Within r²SCAN+rVV10, orthorhombic Al1 Cd1 Sb1 Se1 [I2<sub>1</sub>2<sub>1</sub>2<sub>1</sub>] is found to have a unit cell volume of 457.3 Å³ and a number of formula units Z of 4.
cubic As1 Na3 Se3 [P2<sub>1</sub>3] was studied in DFT-r2SCAN, where its unit cell volume equals 704.8 Å³, its number of formula units Z equals 4 and its volume per atom equals 25.17 Å³.
cubic O8 Ti1 Zr3 [P-43m] was studied in PET-OMAD-S (machine-learned potential), where its unit cell volume equals 129.0 Å³ and its number of atoms in the cell equals 12.
Within DFT (LDA), tetragonal Hg2 S1 Te2 Zn1 [I-4m2] is found to have a unit cell volume of 337.1 Å³ and a number of atoms in the cell of 12.
Within DFT-PBEsol, trigonal Mg2 Se1 Te1 [P3m1] is found to have a unit cell volume of 118.3 Å³ and a number of formula units Z of 1.
Ba2RhSn [R3m] was studied in r²SCAN+rVV10, where its unit cell volume (hexagonal axes, Z = 3) equals 488.6 Å³.
Within r²SCAN+rVV10, orthorhombic Sb3 Sc2 Si5 [Cmcm] is found to have a unit cell volume of 948.8 Å³ and a number of atoms in the cell of 40.
Within r²SCAN+rVV10, cubic Al1 N1 [F-43m] is found to have a unit cell volume (8 atoms) of 83.20 Å³.
HfCo2Ni2Al3 [P-4m2] was studied in DFT-PBEsol, where its unit cell volume (8 atoms) equals 100.2 Å³.
rhombohedral Au4 Tm3 [R-3] was studied in DFT-PBE, where its unit cell volume (hexagonal axes, 42 atoms) equals 916.4 Å³.
Within DFT (LDA), alpha-SnO [P4/nmm] is found to have a unit cell volume (4 atoms) of 66.63 Å³.
trigonal Ba2 I6 Sn1 [P-3] was studied in r²SCAN+rVV10, where its unit cell volume equals 364.0 Å³ and its number of formula units Z equals 1.
LaPdSb2 [P4/nmm] was studied in PBEsol+D3(BJ), where its unit cell volume equals 188.7 Å³ and its number of formula units Z equals 2.
Within DFT-PBEsol, tetragonal Co1 P2 Y1 [I-4m2] is found to have a unit cell volume (8 atoms) of 127.9 Å³ and a volume per atom of 15.99 Å³.
cubic La4 Po3 Te1 [Pm-3m] was studied in DFT-PBEsol, where its unit cell volume equals 275.3 Å³ and its number of formula units Z equals 1.
CaMg3H8 [Immm] was studied in DFT-PBEsol, where its unit cell volume (24 atoms) equals 269.5 Å³ and its volume per atom equals 11.23 Å³.
Within SCAN, cubic Ag2 In1 La1 [Fm-3m] is found to have a unit cell volume of 369.1 Å³, a number of atoms in the cell of 16 and a volume per atom of 23.07 Å³.
rhombohedral Br6 Tl2 Zr1 [R-3] was studied in r²SCAN+rVV10, where its unit cell volume (hexagonal axes) equals 859.5 Å³ and its number of atoms in the cell equals 27.
trigonal Ge1 Pb2 Sn1 [P3m1] was studied in DFT-PBEsol, where its unit cell volume equals 277.9 Å³ and its number of atoms in the cell equals 8.
Within MS1, rhombohedral Al2 As3 Bi1 In2 [R3m] is found to have a unit cell volume (hexagonal axes, Z = 3) of 669.4 Å³.
Within r²SCAN+D3(BJ)-ATM, tetragonal As1 Cu1 In2 Te2 [I-4m2] is found to have a unit cell volume of 352.1 Å³ and a number of formula units Z of 2.
Within PET-OMat-S (machine-learned potential), cubic Cs1 I6 Rb1 Sn1 [F-43m] is found to have a unit cell volume of 1718 Å³ and a number of formula units Z of 4.
La12CoAuIn4 [P-62m] was studied in DFT-PBEsol, where its unit cell volume (18 atoms) equals 533.9 Å³.
Zr3WS8 [P312] was studied in r²SCAN+rVV10, where its unit cell volume (Z = 4) equals 1057 Å³ and its volume per atom equals 22.03 Å³.
Na2Sc2Ti3SnO12 [R3] was studied in DFT-PBEsol, where its unit cell volume (hexagonal axes) equals 667.8 Å³ and its number of formula units Z equals 3.
mawsonite (Cu<sub>6</sub>Fe<sub>2</sub>SnS<sub>8</sub>) was studied in DFT-PBE, where its unit cell volume (Z = 1) equals 308.7 Å³.
tetragonal Si6 Ta5 Zr7 [P-4m2] was studied in DFT-PBE, where its unit cell volume (18 atoms) equals 333.0 Å³.
Within DFT-r2SCAN, rhombohedral Al1 Au4 Cu1 Zn2 [R-3m] is found to have a unit cell volume (hexagonal axes, Z = 3) of 369.8 Å³.
Ni3PdInBi [P-6m2] was studied in DFT-PBEsol, where its unit cell volume equals 91.36 Å³, its number of formula units Z equals 1 and its volume per atom equals 15.23 Å³.
tetragonal Cr1 Pt9 Zn2 [P4/mmm] was studied in DFT-r2SCAN, where its unit cell volume (12 atoms) equals 177.2 Å³ and its volume per atom equals 14.77 Å³.
Within DFT (LDA), Ni3Ge2Sb [P6/mmm] is found to have a unit cell volume (Z = 1) of 85.56 Å³.
Within DFT-PBE, Heusler Rh<sub>2</sub>CuSn is found to have a unit cell volume of 240.0 Å³ and a number of atoms in the cell of 16.